First-principles data

r²SCAN run on hexagonal MnPtAl in P63/mmc, #194 finished: partial DOS of Mn 3d states at E_F per eV and Mn atom = 0.27, partial DOS of Pt 5d states at E_F per eV and Pt atom = 0.17, partial DOS of Al 3p states at E_F per eV and Al atom = 0.30
r²SCAN run on orthorhombic HfGaGe in Cmcm, #63 finished: shear modulus G = 76.2 GPa, E = 188 GPa, Poisson's ratio ν = 0.24, D_calc = 10.1 g cm⁻³, hydrostatic bulk modulus = 116 GPa, universal anisotropy = 0.61
r²SCAN run on tetragonal Zr2RhAu3 in P4mm, #99 finished: N(E_F) with SOC = 0.52 per eV per atom
r²SCAN run on tetragonal Ag2CuGaS4 in I-4, #82 finished: elastic constant C16 = -1.0 GPa
r²SCAN run on cubic MgCu4Ag in F-43m, #216 finished: imaginary part of the interband dielectric function at 0.5 eV = 110, imaginary part of the interband dielectric function at 0.75 eV = 88, imaginary part of the interband dielectric function at 1 eV = 36, imaginary part of the interband dielectric function at 1.25 eV = 18, imaginary part of the interband dielectric function at 1.5 eV = 9.4, imaginary part of the interband dielectric function at 2 eV = 7.0
r²SCAN run on monoclinic La3Au2Ge4 in C2/m, #12 finished: La 5d orbital occupancy per atom = 2.1, E_F-referenced center of mass of the occupied La 5d partial DOS = -2.50 eV, La 4f orbital occupancy per atom = 0.2, E_F-referenced center of mass of the occupied La 4f partial DOS = -2.00 eV, Au 5d orbital occupancy per atom = 9.5, E_F-referenced center of mass of the occupied Au 5d partial DOS = -5.37 eV
r2SCAN+rVV10 run on Ba3La2UP6 in C2/m finished: volume per atom = 29 Å³/atom
r2SCAN+U run on Ca3Cr2O7 in I4/mmm finished: ∂E_g/∂p = -4.6 meV/GPa, calculated band-gap deformation potential dE_g/d ln V = 0.78 eV, calculated derivative of the smallest direct gap with respect to ln V = 0.89 eV, slope of ln(magnetic moment) vs. ln(volume) = 0.61, hydrostatic bulk modulus = 167 GPa
r2SCAN+rVV10 run on monoclinic Na2PbPuSe4 in P2/m, #10 finished: energy above the convex hull = 14 meV atom⁻¹, E_coh = 3.79 eV per atom, D_calc = 6.34 g cm⁻³, E_form (SOC) = -1.284 eV per atom
r²SCAN run on monoclinic LaAg3Ga3 in P21/m, #11 finished: La 5d orbital occupancy per atom = 2.2, E_F-referenced center of mass of the occupied La 5d partial DOS = -2.30 eV, La 4f orbital occupancy per atom = 0.2, E_F-referenced center of mass of the occupied La 4f partial DOS = -1.71 eV, Ag 4d orbital occupancy per atom = 9.7, E_F-referenced center of mass of the occupied Ag 4d partial DOS = -5.17 eV
r²SCAN run on Y3Mg2Pd3In in Amm2 finished: ΔE_f = -0.8 eV per atom
r2SCAN+SOC run on monoclinic BaP2 in C2/m, #12 finished: valence-band spin splitting = 0.00 meV, α (VB spin splitting) = 0.00 eV Å, energy separation of the spin-split conduction bands = 0.00 meV, spin-splitting parameter α of the conduction band = 0.00 eV Å